YGaSnSi (P4/mmm) was studied in HISS+SOC, where its cell volume V equals 166.8 Å³ and its number of formula units Z equals 2.
Cs2NaAlAs2 (Ibam) was studied in PBE, where its cell volume V (24 atoms) equals 781.2 Å³ and its volume per atom equals 32.55 Å³.